Simulation summary

Within HSE06 hybrid DFT, Fr4RhO5 in I4 is found to have a calculated band gap of 2.09 eV.
Within PBEsol+DMFT, Ti3VO8 in Immm (+0.75% biaxial strain in the (100) plane) is found to have a calculated band gap of 0.32 eV.
ZnVF6 in C2/m was studied in HSE06 hybrid DFT, where its calculated band gap equals 3.34 eV.
Within HSE06 hybrid DFT, C6H10FNO4 in P-1 is found to have a calculated band gap of 6.16 eV.